DFT results

We ran PET-OMat-S (machine-learned potential) on scheelite-type BaWO4 (space group I4_1/a) and found that its cell volume (24 atoms) is 424.3 Å³ and its volume per atom is 17.68 Å³.

When Li2MgGeSe3S (space group P1) is calculated with DFT-r2SCAN, the volume of the conventional unit cell is 188.0 Å³ and the number of atoms in the cell is 8.

We ran r²SCAN+rVV10 on hexagonal CaAgP (space group P-62m) and found that its unit cell volume (9 atoms) is 177.3 Å³.

When cubic perovskite RbZnF3 is calculated with PET-MAD-S 1.6 (machine-learned potential), the conventional cell volume (5 atoms) is 69.11 Å³.

When monoclinic HgAl4 (space group P2_1/m) is calculated with DFT-r2SCAN, the unit cell volume is 539.4 Å³ and the number of formula units Z is 6.

We ran r²SCAN+D3(BJ) on SnSbSe3 (space group R-3) and found that its unit cell volume (hexagonal axes, Z = 6) is 858.5 Å³.

When cubic K2GeBr6 (space group Fm-3m) is calculated with HSEsol, the volume of the conventional unit cell (Z = 4) is 1093 Å³.

We ran DFT-r2SCAN on tetragonal YZrSb (space group I4/mmm) and found that its unit cell volume (12 atoms) is 305.0 Å³.

We ran vdW-DF2 on orthorhombic CuSi2P3 (space group Imm2) and found that its volume of the unit cell (Z = 2) is 232.8 Å³ and its volume per atom is 19.40 Å³.

We ran DFT-PBEsol on monoclinic CoCu3Au4In4 (space group P2/m) and found that its unit cell volume is 221.3 Å³ and its number of atoms in the cell is 12.

We ran DFT-PBEsol on TaWC2 (space group Imm2) and found that its unit cell volume is 86.27 Å³ and its number of atoms in the cell is 8.

When rhombohedral BaHfP2 (space group R-3m) is calculated with DFT (LDA), the cell volume (hexagonal axes, 12 atoms) is 277.5 Å³ and the volume per atom is 23.13 Å³.